- Tl3La2ScS6 in C2/m: r2SCAN+rVV10 volume of the conventional unit cell (24 atoms) 643.0 Å³